DFT results

Within PBEsol+DMFT, a 2D form of monoclinic Cu1 Ni1 S4 (C2/c, no. 15) (2 layers) is found to have an electronic heat capacity coefficient of 14.388 mJ/(mol K²).
Ta2VRu3 (Pmma) was studied in DFT-r2SCAN, where its hull distance equals 63 meV atom⁻¹, its crystal binding energy relative to isolated atoms equals 6.92 eV/atom, its DOS(E$_{F}$) equals 0.58 per eV per atom, its γ$_{band}$ equals 8.16 mJ/(mol K²), its density equals 13.24 g/cm3 and its formation energy per atom including spin-orbit coupling equals -0.349 eV/atom.
Within DFT-r2SCAN, BaSr2S3 (P-3m1) is found to have a softest optical mode frequency at q = 0 (negative if unstable) of 74.71 cm^-1, an orientation-averaged linear thermal expansion coefficient α$_{L}$(300 K) of 12.74 ppm/°C, an α$_{⊥c}$(300 K) of 12.73 ppm/°C, a linear thermal expansion coefficient parallel to the c axis at 300 K of 12.76 ppm/°C, a Grüneisen coefficient at a temperature of 300 K of 1.407 and a C$_{p}$ at 300 K of 144.90 J/(mol K).
monoclinic B4 Ni1 W3 (Cm, no. 8) was studied in PBEsol+DMFT, where its electronic heat capacity coefficient equals 7.048 mJ/(mol K²).
tetragonal La1 O1 Sb1 (I4/mmm, no. 139) was studied in DFT-r2SCAN, where its hull distance equals 17 meV atom⁻¹, its crystal binding energy relative to isolated atoms equals 5.56 eV/atom, its DOS(E$_{F}$) equals 0.20 per eV per atom, its γ$_{band}$ equals 1.44 mJ/(mol K²), its density equals 6.34 g/cm3 and its formation energy per atom including spin-orbit coupling equals -2.461 eV/atom.
Within DFT-r2SCAN, monoclinic Rh6 Ru1 V3 (P2$_{1}$/m, no. 11) is found to have a hull distance of 41 meV atom⁻¹, a crystal binding energy relative to isolated atoms of 5.66 eV/atom, a DOS(E$_{F}$) of 0.73 per eV per atom, a γ$_{band}$ of 17.2 mJ/(mol K²) and a density of 10.72 g/cm3.
Within DFT-r2SCAN, cubic In4 Ni1 (Im-3m, no. 229) is found to have a crystal binding energy relative to isolated atoms of 2.92 eV/atom, a DOS(E$_{F}$) of 0.54 per eV per atom, a γ$_{band}$ of 6.35 mJ/(mol K²) and a density of 7.53 g/cm3.
Within DFT-r2SCAN, monoclinic La5 Nb2 O12 (C2/m, no. 12) is found to have a vibrational contribution to the entropy at 50 K of 30 J/(mol K), a vibrational contribution to the entropy at 100 K of 112 J/(mol K), a vibrational contribution to the entropy at 200 K of 287 J/(mol K), a vibrational contribution to the entropy at 298 K of 429 J/(mol K), a vibrational contribution to the entropy at 600 K of 728 J/(mol K) and a vibrational contribution to the entropy at 1000 K of 961 J/(mol K).